DFT results

When Y3Mg3Pt2Cu (P-62m) is calculated with PBEsol+SOC, the superconducting transition temperature for μ* = 0.10 is 0.69 K and the superconducting transition temperature for μ* = 0.16 is 0.12 K.